MS0 predicts that trigonal Ge₂Pt₂Ru₅Si₂ (space group P3m1) (5 GPa) has an average volume per atom of 14.2 Å³/atom.

r²SCAN predicts that rhombohedral GaNiSe₈V₃ (space group R3m) has a phonon contribution to the Helmholtz free energy (T = 50 K) of 31 meV per atom, a phonon contribution to the Helmholtz free energy (T = 100 K) of 27 meV per atom, a phonon contribution to the Helmholtz free energy (T = 200 K) of 8 meV per atom, a phonon contribution to the Helmholtz free energy (T = 298 K) of -22 meV per atom, a phonon contribution to the Helmholtz free energy (T = 600 K) of -156 meV per atom and a phonon contribution to the Helmholtz free energy (T = 1000 K) of -394 meV per atom.

r²SCAN+rVV10 predicts that monoclinic I₅La₄S (space group C2/m) has a ⟨ε_2^inter⟩ (800–2500 nm) of 13.

r²SCAN gives the (001) surface of orthorhombic BaNiS₃Zr (space group Cmcm) (outermost layer half a plane of BaNiS, subsurface S) a vertical relaxation of surface barium (negative towards the centre of the slab) of -0.38 Å, a vertical relaxation of surface sulfur (negative towards the centre of the slab) of 0.18 Å and a vertical relaxation of surface nickel (negative towards the centre of the slab) of -0.28 Å.